compound, symmetry, system, theory, remark, result
Ba8SbP4, F-43m, -, r2SCAN+rVV10, -, electric field gradient Vzz at Sb 0.00 ×10²¹ V/m²; electric field gradient Vzz at P -0.93 ×10²¹ V/m²; P quadrupolar asymmetry parameter ηQ 0.00
C18H24CuN2O12, P-1, -, r2SCAN+rVV10, -, mean Bader charge on nitrogen atoms -1.38 e; mean Bader charge on hydrogen atoms 0.33 e; mean Bader charge on copper atoms 1.28 e; mean Bader charge on carbon atoms 0.48 e; mean Bader charge on oxygen atoms -1.26 e
AgF2H, R-3m, -, r2SCAN, -, me* 0.56 m0
AuSn2Sb, R-3m, "(10-10)-oriented surface, thickness t = 4.8 Å", PBEsol, -, γ_surf 0.5 J m-2
C24H24Cl6Cu2N4O8, P-1, -, r2SCAN+rVV10, -, hull distance 301 meV per atom; cohesion energy 4.70 eV per atom; crystal density 1.86 g/cm³
Ag2GaBO4, Pmn21, -, r2SCAN, -, net spin moment 0.0 μ_B/atom
MgHfFe4, F-43m, -, r2SCAN, -, average Bader volume per Mg atom 5.6 Å^3; average Bader volume per Hf atom 15.6 Å^3; average Bader volume per Fe atom 16.1 Å^3
CoVTe4, P2/m, -, r2SCAN+rVV10, -, magnitude of e²qQ/h at the V site 5.12 MHz; highest pure quadrupole resonance frequency of vanadium 1.04 MHz
Hf5Fe4Zn, P4/mmm, -, r2SCAN, -, net spin moment 0.0 μ_B/atom
Pd5Sb2, C2/m, -, r2SCAN, -, unscreened plasma frequency 4.51 eV; root-mean-square Fermi velocity 5.60 ×10⁵ m/s; ρ0λ product 14.6 ×10⁻¹⁶ Ω m²; lowest plasma frequency ωp 4.06 eV; maximum Drude plasma frequency 5.11 eV; figure of merit ρλ along the optimal transport axis 12.0 ×10⁻¹⁶ Ω m²
WCo2Pt, I-4m2, -, r2SCAN, -, dNN(Co–Pt) 2.62 Å; dNN(W–Co) 2.62 Å
Ti4Al, Imma, -, MACE-MPA-0 (machine-learned potential), -, V/N 17 A^3/atom
Mn3FeB3C, Pm, +2.4% equibiaxial strain in (001), PBEsol, -, density of states N(E) averaged over approximately EF ± 0.2 eV 0.497 states/eV per atom; near-EF spin polarization -45.87 %; maximum local spin moment 1.643 μB; strain energy per atom 13.42 meV per atom; average in-plane stress (tensile positive) 11.32 GPa
La3NbO7, Cmcm, -, "a search for hops corrected in HSE06 (with a learned potential, which alone relaxed some or all structures)", here with no correction for the supercell's size, HSE06 hybrid-functional diffusion barrier of oxygen vacancies along the easiest route 0.84 eV
a-As38S62, -, -, r2SCAN+rVV10, a learned potential made the glass, volumetric mass density 3.04 g/cm³
C18H20CuN6O8, P-1, -, r2SCAN+rVV10, -, mean Bader charge on copper atoms 1.26 e; mean Bader charge on carbon atoms 0.46 e; mean Bader charge on oxygen atoms -1.26 e; mean Bader charge on nitrogen atoms -0.99 e; mean Bader charge on hydrogen atoms 0.33 e